DFT results

Compound & Space group & Case & Theory & Holes' deformation potential [eV] \\
\hline
TaRe$_5$Te$_8$ & P1, triclinic & temperature: 600, bands: hse06, carriers: holes, doping: 19 & strained cells' levels (r2SCAN, without spin-orbit coupling) & 1.8 \\